First-principles data

HSE06 gives ZnBe3Te4 (P-43m) a formation energy of -0.51 eV per atom.
MS2 predicts that Ba2AgCuBi2 (#187) (remark: doubtful: it includes the strain energy of another functional's geometry) has a formation energy of -0.62 eV per atom.
r2SCAN predicts that Ca5Zn2Sb (I4/mcm) has a formation energy of -0.50 eV per atom.
PBEsol gives LaCmBr3Cl3 (#174) (m/n superlattice, m = 1, n = 1) a formation energy of -2.22 eV per atom.
PBE0 gives Hf2ZrGeO8 (#121) a formation energy of -3.15 eV per atom.
r2SCAN gives Al2Zr2GeO6(BO3)2 (#5) a formation energy of -2.95 eV per atom.
r²SCAN+rVV10 predicts that Na3Pr2NdSe6 (#12) has a formation energy of -1.95 eV per atom.
PBEsol predicts that Zn2SnSiP4 (I-4) has a formation energy of -0.25 eV per atom.
r2SCAN predicts that BaNi10P6 (#64) has a formation energy of -0.68 eV per atom.
r2SCAN predicts that PtAg2Au (#166) has a formation energy of -0.07 eV per atom.
PBEsol+D3 gives GeSi2N4 (#11) a formation energy of -1.03 eV per atom.
AM05 predicts that Ba3Ca3Bi2SbH3 (R32) has a formation energy of -0.76 eV per atom.
r2SCAN gives Pb2BiO6 (#147) a formation energy of -0.93 eV per atom.
PET-OMAD-S (machine-learned potential) gives Pt2SiGe (Pmc21) a formation energy of -0.61 eV per atom.
PET-MAD-S 1.6 (machine-learned potential) gives In4Al2PAs5 (#156) a formation energy of -0.43 eV per atom.
rVV10 predicts that ScAs3Te6 (#160) has a formation energy of -0.29 eV per atom.
r2SCAN predicts that TiNi2Pd3 (#65) has a formation energy of -0.34 eV per atom.
PBEsol gives Ta3VW2C3 (#156) a formation energy of -0.43 eV per atom.
r²SCAN+rVV10 gives Ag2PbCl6 (C2/c) a formation energy of -0.83 eV per atom.
HSE06 predicts that AgLaPt (#129) (remark: doubtful: it includes the strain energy of another functional's geometry) has a formation energy of -0.87 eV per atom.
r2SCAN predicts that NaCaCuF6 (#163) has a formation energy of -2.82 eV per atom.
r2SCAN predicts that NiAl6TiO12 (#148) has a formation energy of -3.06 eV per atom.
r2SCAN predicts that SmPd2Ga2 (#139) has a formation energy of -0.83 eV per atom.
SevenNet-0 (machine-learned potential) gives Zr2CSn MAX phase (P63/mmc) a formation energy of -0.81 eV per atom.